Computed values

crystal & symmetry & case & method & remark & result & measured \\
\hline
monoclinic ordered W$_{0.5}$Mo$_{0.5}$S$_{0.5}$Te$_{1.5}$ & No. 8 & I$_{\mathrm{Te}}$ (site 1 of 3), 1/12 substitution & PET-OMat-S (machine-learned potential) & doubtful: it includes the strain energy of another functional's geometry & substitution energy 0.7 eV & - \\
trigonal C$_6$CrMoSi$_4$ & No. 156 & - & HSE06 & - & V/N 11 Å3/atom & - \\
monoclinic C$_3$Co$_3$Ta$_2$V$_4$ & No. 15 & - & r2SCAN & - & V$_{zz}$(Ta) 8.41 ×10²¹ V/m²; η$_Q$(Ta) 0.30; Ta quadrupolar coupling constant C$_Q$ (absolute value) 644 MHz; highest-frequency Ta NQR line 137 MHz & - \\
orthorhombic B$_2$CoTi$_2$ & No. 65 & - & r2SCAN & - & calculated E$_g$ 0.0 eV & - \\
hexagonal BaCuP & No. 194 & - & r2SCAN with spin–orbit coupling & The undoped crystal's own electrons and holes change the coefficient by 10 μV/K or more up to 10²⁰ per cm³ at 300 K, up to 10²¹ at 600 K and up to 10²¹ at 900 K, and the second set's often at heavier doping and lower temperature too. Those values, of which some even have their sign reversed, hang on the overlap, and on giving electrons and holes the same relaxation time. r2SCAN can close a real gap. HSE06 gives these bands no gap & intrinsic a-axis conductivity normalised by the relaxation time τ at room temperature 49 ×10¹⁸ per Ω m s; intrinsic a-axis conductivity normalised by the relaxation time τ at 600 K 52 ×10¹⁸ per Ω m s; intrinsic a-axis conductivity normalised by the relaxation time τ at 900 K 57 ×10¹⁸ per Ω m s; undoped electrical conductivity over relaxation time along the c axis at room temperature 19 ×10¹⁸ per Ω m s; undoped electrical conductivity over relaxation time along the c axis at 600 K 19 ×10¹⁸ per Ω m s; undoped electrical conductivity over relaxation time along the c axis at 900 K 20 ×10¹⁸ per Ω m s & - \\
In2S3 & I41md & - & r2SCAN & - & lowest Γ-point phonon frequency excluding acoustic modes (imaginary reported as negative) 38.17 cm^-1; orientation-averaged phonon thermal conductivity at room temperature 2.164 W/m-K; phonon thermal conductivity perpendicular to the c-axis at room temperature 2.294 W/m-K; c-axis lattice thermal conductivity at room temperature 1.904 W/m-K; directionally averaged lattice thermal conductivity at room temperature without isotope scattering 2.167 W/m-K & - \\
cubic Co$_6$TaTi & No. 225 & double counting: fixed, bands: pbesol, kelvin: 600 & PBEsol+DMFT at 600 K with a fixed double counting & - & relative DMFT spectral weight of the magnetic ions at the poorer gap edge (taken as 0 for no gap or a gap set by a wide band) 0.00 % & - \\
CuAu-type CuInS$_2$ & - & uniaxially strained by +1% along [110], zero transverse strain & MS2 & doubtful: the gap is so narrow that the bands may be crossed or inverted & calculated direct band gap 0.124 eV & unstrained CuInS2 (chalcopyrite, I-42d): band gap 1.5 eV (298 K) \\